First-principles data

crystal  symmetry  functional  result
P  Pa-3  rev-vdW-DF2  unit cell volume (8 atoms) 265.9 Å³
orthorhombic In4NP2As  Pmm2  r²SCAN+rVV10+SOC  cell volume V (Z = 1) 185.1 Å³
trigonal Lu2O2S  P-3m1  DFT-r2SCAN  volume of the conventional unit cell 76.80 Å³; number of atoms in the cell 5; volume per atom 15.36 Å³
trigonal PdPtTeO6  P312  DFT-r2SCAN  cell volume V (9 atoms) 107.5 Å³